Calculated properties

Task: estimate the r2SCAN result for Pt4Cu3Zn (space group I4/mmm).
Answer: average net Bader charge per Pt atom -0.47 e, average net Bader charge per Cu atom 0.40 e and average net Bader charge per Zn atom 0.70 e

Task: estimate the r2SCAN result for double perovskite ReCdBa<sub>2</sub>O<sub>6</sub>.
Answer: number of electrons in occupied 5p states per Ba atom 5.9, barycentre of the filled part of the Ba 5p band referenced to the valence band edge E<sub>v</sub> -13.13 eV, number of electrons in occupied 4d states per Cd atom 9.9, barycentre of the filled part of the Cd 4d band referenced to the valence band edge E<sub>v</sub> -8.71 eV, number of electrons in occupied 5d states per Re atom 4.0 and barycentre of the filled part of the Re 5d band referenced to the valence band edge E<sub>v</sub> -6.20 eV

Q: What does r2SCAN give for V2H (space group C2/m)?
A: The cell volume per atom is 9 Å³ per atom.

Task: estimate the r2SCAN + SOC result for hole transport in TiAl<sub>2</sub>O<sub>5</sub> (space group Cmc2<sub>1</sub>).
Answer: Seebeck coefficient S at T = 300 K and doping concentration 1e+18 cm⁻³ 722 μV/K, Seebeck coefficient S at T = 300 K and doping concentration 1e+19 cm⁻³ 524 μV/K, Seebeck coefficient S at T = 300 K and doping concentration 1e+20 cm⁻³ 331 μV/K and Seebeck coefficient S at T = 300 K and doping concentration 1e+21 cm⁻³ 167 μV/K

Task: estimate the SOGGA result for Pt<sub>3</sub>Sc<sub>2</sub>Ca (space group P4/mmm).
Answer: calculated band-gap energy 0.0 eV

Task: estimate the r2SCAN+rVV10 shifted to the HSE06 gap result for In2S3 (space group P61).
Answer: calculated absorption onset energy minus bandgap 0.14 eV, direct absorption onset at α = 10 μm⁻¹ 3.72 eV, α<sub>dir</sub>(589 nm) 0.00 per μm and ideal solar cell efficiency for a 0.5 μm thick absorber with direct absorption only 6.6 %

Task: estimate the r2SCAN result for Al<sub>2</sub>Ru<sub>3</sub>Sc (space group Cmmm).
Answer: number of electrons in occupied 3d states per Sc atom 1.8, barycentre of the filled part of the Sc 3d band referenced to the Fermi energy -2.15 eV, number of electrons in occupied 4d states per Ru atom 7.5, barycentre of the filled part of the Ru 4d band referenced to the Fermi energy -1.98 eV, number of electrons in occupied 3p states per Al atom 2.1 and barycentre of the filled part of the Al 3p band referenced to the Fermi energy -3.19 eV

Q: What does r2SCAN give for TaCoKS<sub>3</sub> (space group P2<sub>1</sub>/m)?
A: The net magnetization is 0.2 μ_B/atom.

Task: estimate the PBEsol result for Mn<sub>3</sub>BeTe<sub>4</sub> (space group P-4m2) (uniaxially strained by +2.25% along [110]).
Answer: calculated band-gap energy 0.7 eV

Task: estimate the r2SCAN result for Al<sub>4</sub>Pd<sub>3</sub>Ni (space group P4/mmm).
Answer: wavelength of the dip in reflectivity 510 nm and reflectance at the dip minimum 27 %

Task: estimate the r2SCAN result for Zn<sub>2</sub>SrGe<sub>2</sub> (space group I4/mmm).
Answer: imaginary dielectric function ε<sub>2</sub> (interband only) at 3 eV 14 and imaginary dielectric function ε<sub>2</sub> (interband only) at 5 eV 6.3

Task: estimate the r2SCAN result for In2Ta2NbS6 (space group R32).
Answer: ħω_p (intraband, unscreened) 2.11 eV, minimum Drude plasma frequency over polarization directions 0.48 eV, lowest plasmon frequency 19.46 eV, percentage of solar radiation absorbed by an opaque slab 66 %, fraction of daylight transmitted by a 10-nm-thick film 48 % and hyperbolic bandwidth 0.30 eV

Q: What does r2SCAN give for Zn<sub>9</sub>Ag<sub>2</sub>Zr (space group R-3m)?
A: The formation energy per atom is -0.1 eV/atom.

Task: estimate the r2SCAN result for zero-dimensional perovskite SnCs<sub>4</sub>Br<sub>6</sub>.
Answer: K<sub>0</sub> 12 GPa

Task: estimate the r2SCAN result for AgRhBa<sub>3</sub> (space group P2<sub>1</sub>/m).
Answer: Fermi-level DOS projected onto Ba 5d orbitals (per eV per Ba atom) 0.60, Fermi-level DOS projected onto Rh 4d orbitals (per eV per Rh atom) 0.58 and Fermi-level DOS projected onto Ag 4d orbitals (per eV per Ag atom) 0.019

Q: What does r2SCAN with HSE06 band edges give for the C<sub>O</sub> defect in MgSeO<sub>3</sub> (space group Pnma) (Wyckoff 8d, x = 0.18, y = 0.08, z = 0.36)?
A: The number of unpaired electrons in the +4 charge state is 0.00, the number of unpaired electrons in the +2 charge state is 0.00, the number of unpaired electrons in the +1 charge state is 1, the number of unpaired electrons in the 0 charge state is 0.00, the number of unpaired electrons in the -1 charge state is 1 and the number of unpaired electrons in the -2 charge state is 0.00.